KSnI$_{3}$ [R3c, #161] was studied in HSE, where its calculated direct band gap equals 1.45 eV.